Computed values

r2SCAN+rVV10 run on KCu₂F₄ (P-1) finished: volume = 15 Å3/atom
r2SCAN run on Sr₂Mn₂NiSb₄ (P4mm) finished: volume = 25 Å3/atom
r2SCAN run on Be₂PN₃ (Imm2) finished: volume = 8 Å3/atom
r2SCAN run on KHg₄ (I4/mmm) finished: volume = 30 Å3/atom